DFT results

Formula	Space group	Theory	Result
PbLa₂Br₂	P3̄m1	r2SCAN+rVV10	calculated minimum direct band gap 0.67 eV; calculated energy gap including spin-orbit interaction 0.14 eV
Na2Ba3	I4/mmm	r2SCAN+rVV10, from the Fermi surface	mean plasma frequency 1.90 eV
Ca₃In₁₂Sn	P4/mmm	r2SCAN	mean Bader effective charge QB of Ca 1.30 e; mean Bader effective charge QB of In -0.32 e; mean Bader effective charge QB of Sn -0.12 e
RbCuCl3	C2/c	r2SCAN+rVV10 and HSE06	low-frequency dielectric constant 7